Calculated properties

Crystal	Space group	Case	Functional	Result
MgIn3	P4/mmm	-	DFT-PBE	shear modulus 8 GPa; Young's modulus 22 GPa
ordered Ga0.5Al0.5N	P4/mmm	uniaxial [001] strain of -2%	DFT-PBEsol	volume 8.8 Å³ per atom
C-type AlP3O9	Cc	-	DD-r2SCANH	excess of the least direct gap over the band gap by DD-r2SCANH 0.01 eV
Y2Ni2Ge	Immm	-	DFT-r2SCAN	volume 18.1 Å³ per atom
Li3GeVO5	C2/m	-	r2SCAN+U+rVV10	formation energy -2.28 eV per atom
CsOH·4H2O	P1	-	DFT-r2SCAN	density 2.50 g/cm³; energy above competing phases 35 meV/atom; cohesive energy 3.52 eV/atom
HfZrTiN3	I4mm	-	PET-OMat-S (machine-learned potential)	bulk modulus 249 GPa
RbFeO(SO4)	Pna2_1	-	DFT-r2SCAN	volume 14.4 Å³ per atom